{"compound": "non-crystalline arsenic-selenium (34 at.% As and 66 at.% Se)", "method": "HSE06 hybrid DFT", "remark": "a learned potential made the glass", "calculated electronic band gap ignoring tail states [eV]": 2.209}
{"compound": "amorphous As41Ge14Se45", "method": "HSE06 hybrid DFT", "remark": "a learned potential made the glass", "calculated electronic band gap ignoring tail states [eV]": 2.082}
{"compound": "non-crystalline gallium-germanium-silicon-tellurium (10 at.% Ga, 35 at.% Ge, 8 at.% Si and 47 at.% Te)", "method": "HSE06 hybrid DFT", "remark": "a learned potential made the glass", "calculated electronic band gap ignoring tail states [eV]": 1.408}
{"compound": "non-crystalline arsenic-tellurium (56 at.% As and 44 at.% Te)", "method": "HSE06 hybrid DFT", "remark": "a learned potential made the glass", "calculated electronic band gap ignoring tail states [eV]": 1.390}
{"compound": "non-crystalline gallium-silicon-tellurium (13 at.% Ga, 14 at.% Si and 73 at.% Te)", "method": "r2SCAN+D3", "remark": "a learned potential made the glass", "calculated electronic band gap ignoring tail states [eV]": 1.056}
{"compound": "non-crystalline gallium-antimony-tellurium-selenium (11 at.% Ga, 16 at.% Sb, 56.2 at.% Te and 16.8 at.% Se)", "method": "HSE06 hybrid DFT", "remark": "a learned potential made the glass", "calculated electronic band gap ignoring tail states [eV]": 1.369}
{"compound": "non-crystalline AsSe3", "method": "HSE06 hybrid DFT", "remark": "a learned potential made the glass", "calculated electronic band gap ignoring tail states [eV]": 2.112}
{"compound": "non-crystalline germanium-silicon-antimony-tellurium-sulfur (28 at.% Ge, 17 at.% Si, 8 at.% Sb, 17.9 at.% Te and 29.1 at.% S)", "method": "r2SCAN+D3", "remark": "a learned potential made the glass", "calculated electronic band gap ignoring tail states [eV]": 1.414}